| Crystal | Symmetry | Functional | Remark | Result |
|---|---|---|---|---|
| Cs₅Pb₃F₁₁ | No. 46 | DFT-r2SCAN | without LO-TO splitting | highest zone-center phonon 408 cm-1 |
| CsCaICl2 | Cmcm | r²SCAN+rVV10 | - | formation energy -2.36 eV/atom |